DFT results

Compound & Space group & Functional & Result \\
\hline
LuSi$_{2}$ & I4/mmm & r²SCAN & unit cell volume 107.7 Å³; number of atoms in the cell 6; volume per atom 17.95 Å³ \\
Rb$_{2}$CO$_{3}$ & Cmcm & r²SCAN & unit cell volume (24 atoms) 774.0 Å³ \\
BiGaTeO$_{6}$ & P312 & r²SCAN & unit cell volume (9 atoms) 115.8 Å³; volume per atom 12.86 Å³ \\
Zr2PtS6 & P-31m & vdW-DF3-opt1 & unit cell volume (Z = 1) 192.2 Å³; volume per atom 21.35 Å³ \\
BaSe$_{3}$S$_{4}$ & P3 & r²SCAN+rVV10 & unit cell volume (Z = 3) 666.2 Å³ \\
AgInS2 & R-3m & HSE & unit cell volume (hexagonal axes, 12 atoms) 240.7 Å³; volume per atom 20.06 Å³ \\
Ba$_{3}$NF$_{3}$ & Pm$\bar{3}$m & HSE & unit cell volume (7 atoms) 168.1 Å³; volume per atom 24.01 Å³ \\
V$_{3}$Zn & Cmmm & GGA-PBEsol & unit cell volume (8 atoms) 104.3 Å³; volume per atom 13.04 Å³ \\
Ba$_{2}$In$_{2}$O$_{5}$ & P2$_{1}$/c & r²SCAN & unit cell volume 411.2 Å³; number of formula units Z 2 \\
CuPt-ordered In$_{2}$PAs & - & GGA-PBE & unit cell volume (hexagonal axes) 338.4 Å³; number of formula units Z 3 \\
AgCoO$_{2}$ & R$\bar{3}$m & PET-OMat-S+D3(BJ) (machine-learned potential) & unit cell volume (hexagonal axes, Z = 3) 130.6 Å³; volume per atom 10.88 Å³ \\
In4Al2P3Sb3 & P3m1 & r²SCAN & unit cell volume 341.4 Å³; number of atoms in the cell 12 \\
NaCl-type PuSb & - & SevenNet-l3i5 (machine-learned potential) & unit cell volume 245.7 Å³; number of atoms in the cell 8 \\
GaB2Sb3 & P3m1 & rMS-RPBEl & unit cell volume 130.1 Å³; number of atoms in the cell 6 \\
CsGeBr$_{2}$Cl & Cm & PBE+D3(BJ) & unit cell volume (Z = 2) 332.5 Å³; volume per atom 33.25 Å³ \\
InGa4N4Sb & R3m & LDA & unit cell volume (hexagonal axes) 446.4 Å³; number of atoms in the cell 30; volume per atom 14.88 Å³ \\
HfNbN$_{2}$ & P$\bar{6}$m2 & RPBE & unit cell volume (Z = 1) 45.88 Å³ \\
Tl4C2Se5S & P1 & r²SCAN & unit cell volume 332.9 Å³; number of atoms in the cell 12 \\
WS$_{2}$ & P$\bar{6}$m2 & rev-vdW-DF2 & unit cell volume (Z = 3) 166.8 Å³; volume per atom 18.53 Å³ \\
In$_{2}$Ga$_{3}$Al$_{3}$As$_{8}$ & P3m1 & PET-OMat-S (machine-learned potential) & unit cell volume 401.6 Å³; number of formula units Z 1; volume per atom 25.10 Å³ \\
AcPaO$_{4}$ & I4$_{1}$/a & r²SCAN & unit cell volume (24 atoms) 360.2 Å³ \\
MgZnIn & F$\bar{4}$3m & r²SCAN & unit cell volume (12 atoms) 258.7 Å³; volume per atom 21.56 Å³ \\
ordered Al$_{0.5}$Ga$_{0.5}$N & P3m1 & PET-OMAD-S (machine-learned potential) & unit cell volume 43.72 Å³; number of atoms in the cell 4 \\
PbGe$_{7}$ & P3m1 & MACE-MPA-0 (machine-learned potential) & unit cell volume 203.9 Å³; number of formula units Z 1 \\
Ga3AlAs4 & Pm & PET-MAD-S 1.6 (machine-learned potential) & unit cell volume 365.9 Å³; number of formula units Z 2 \\
LuScPt$_{2}$ & Fm$\bar{3}$m & GGA-PBEsol & unit cell volume 293.6 Å³; number of formula units Z 4 \\
cubic BaTiO3 & Pm-3m & rigid-ion Morse (force field) & unit cell volume 64.12 Å³; number of atoms in the cell 5; volume per atom 12.82 Å³ \\
BeCdO2 & I-42d & PBEsol+D3(BJ)-ATM & unit cell volume 162.3 Å³; number of atoms in the cell 16 \\
ScInAlGaN4 & P2/m & SevenNet-0 (machine-learned potential) & unit cell volume 86.06 Å³; number of formula units Z 1 \\
Ta7NbN6 & C2/m & GGA-PBEsol & unit cell volume 324.7 Å³; number of formula units Z 2 \\
Pr2CoGaO6 & R-3 & r²SCAN+U & unit cell volume (hexagonal axes, Z = 3) 335.7 Å³ \\
Ta$_{7}$Fe$_{6}$B$_{8}$ & P6/m & r²SCAN & unit cell volume (21 atoms) 225.5 Å³ \\